DFT results

We ran PBEsol on Ta2OsRu [C2] and found that its volume of the conventional unit cell is 125.9 Å³ and its number of formula units Z is 2.

We ran r2SCAN on PbSr2Ge2 [Cmmm] and found that its volume of the conventional unit cell (Z = 2) is 290.3 Å³.

When Na3C6S [Immm] is calculated with PBEsol, the volume of the conventional unit cell is 506.8 Å³, the number of formula units Z is 4 and the volume per atom is 12.67 Å³.

We ran r2SCAN on CrTiSc2C4 [Immm] and found that its volume of the conventional unit cell is 173.8 Å³ and its number of formula units Z is 2.